Calculated properties

Crystal  Space group  Case  Method  Remark  Electron band mass [m0]
K2PbZrTe4  P2/m  -  r²SCAN+rVV10  -  0.56
C16H10ZnN4O2  No. 2  at 2 GPa  rVV10  doubtful  4.98
NaOsAsO6  No. 5  -  DFT (r2SCAN)  -  9.90
Cs2SO3  No. 164  -  DFT (r2SCAN)  -  1.40